1. Sr-Ca-Au compound Sr₃CaAu in #221: HSE calculated band-gap energy 0.00 eV
2. LiBaP in P-6m2: r²SCAN+rVV10 shifted to the HSE06 gap long-wavelength refractive index 2.78, clamped-ion dielectric permittivity ε(∞) 7.75, real refractive index (589 nm) 3.32, Δn(λ → ∞) 0.340, birefringence Δn at 589 nm 0.138, direct absorption edge (α = 1 μm⁻¹) 1.38 eV
3. AgSeF₅ in #62: r²SCAN+rVV10 hole DOS mass m_dh 17 mₑ, effective valence band density of states (300 K) 1.7e+21 per cm³, energy offset between the first and second valence bands 0.00 eV
4. calcium magnesium selenide Ca₃MgSe₄ in #123: HSEsol static dielectric constant 27.7
5. potassium yttrium indium chloride K₂YInCl₆ in #146: r²SCAN+rVV10 E_above_hull 66 meV atom⁻¹, crystal binding energy relative to isolated atoms 3.86 eV per atom, density 2.55 g/cm3
6. Hg5Zn2Se7 in I-4m2: r²SCANh calculated band-gap energy 0.32 eV
7. thallium magnesium neptunium selenide Tl₂MgNpSe₄ in #10: r²SCAN+rVV10 shifted to the HSE06 gap calculated blueshift of the absorption onset from the bandgap 0.53 eV, direct absorption edge (α = 10 μm⁻¹) 2.30 eV, coefficient of direct absorption for 589 nm light 4.2 per μm, limiting efficiency of a 0.5-micrometre-thick solar cell based on the direct absorption spectrum 18.8 %
8. Y-Cu-Bi compound Y₂Cu₅Bi in #25: r²SCAN density 8.02 g/cm3, energy relative to competing phases 156 meV atom⁻¹, crystal binding energy relative to isolated atoms 4.02 eV per atom, DOS(E_F) 0.41 per eV per atom